Simulation summary

- monoclinic Ag4Au3In2 intermetallic (space group C2/m): DFT-r2SCAN volume of the unit cell 328.5 Å³, number of atoms in the cell 18